Computed values

With rVV10, we obtain for ScSeCl (space group P6_3mc, no. 186) a highest Γ-point phonon frequency of the simulation cell of 317.2 cm^-1. With r²SCAN, we obtain for amorphous W80N20 (remark: a learned potential made the glass; this method failed its lab check) a total thermal conductivity at 100 K of 1.92 W/mK, a total thermal conductivity at 150 K of 2.68 W/mK, a total thermal conductivity at 200 K of 3.40 W/mK, a total thermal conductivity at 250 K of 4.11 W/mK, a total thermal conductivity at 400 K of 6.31 W/mK and a total thermal conductivity at 500 K of 7.83 W/mK. Calculations on NiGa in contact with ZnS(110) with r²SCAN yield a specific interface energy γ_i of 1.17 J m⁻². With r²SCAN, we obtain for Ca2Cu4Si3P (space group P4mm, no. 99) a reflectance (λ = 450 nm) of 40 %, a reflectance (λ = 550 nm) of 38 %, a reflectance (λ = 633 nm) of 40 % and a reflectance (λ = 650 nm) of 39 %.